First-principles data

Sc3La2Si4 (space group P2_1/c, No. 14) by r2SCAN meta-GGA → ρλ along the worst axis 37.0 ×10⁻¹⁶ Ω m²
Mn2As3 (space group C2/m, No. 12) by r2SCAN meta-GGA → ρλ along the worst axis 32.9 ×10⁻¹⁶ Ω m², transport spin polarization P_t 60 %
GaNi9As2 (space group P4/mmm, No. 123) by r2SCAN meta-GGA → ρλ along the worst axis 30.9 ×10⁻¹⁶ Ω m²
Rh2Ni2Zr2HfAs4 (space group Pm, No. 6) by r2SCAN meta-GGA → ρλ along the worst axis 50.4 ×10⁻¹⁶ Ω m²
Sn2Ag3GeTe6 (space group C2/m, No. 12) by r2SCAN+rVV10 → ρλ along the worst axis 35.7 ×10⁻¹⁶ Ω m²
Cu2LiP2 (space group I4/mmm, No. 139) by r2SCAN meta-GGA → ρλ along the worst axis 17.5 ×10⁻¹⁶ Ω m²
Al5Pd13 (space group C2/m, No. 12) by r2SCAN meta-GGA → ρλ along the worst axis 25.3 ×10⁻¹⁶ Ω m²
In11MgBa (space group C2/m, No. 12) by r2SCAN meta-GGA → ρλ along the worst axis 16.3 ×10⁻¹⁶ Ω m²
Cu4Mg3Y2 (space group C2/m, No. 12) by r2SCAN meta-GGA → ρλ along the worst axis 19.6 ×10⁻¹⁶ Ω m²
V5MnRu2 (space group I4/mmm) by r2SCAN meta-GGA → ρλ along the worst axis 13.6 ×10⁻¹⁶ Ω m², transport spin polarization P_t 27 %
Ru2Y7Se2 (space group Imm2, No. 44) by r2SCAN meta-GGA → ρλ along the worst axis 86.8 ×10⁻¹⁶ Ω m², transport spin polarization P_t -29 %
Ni2La2Te (space group P-6m2, No. 187) by r2SCAN+rVV10 → ρλ along the worst axis 58.5 ×10⁻¹⁶ Ω m²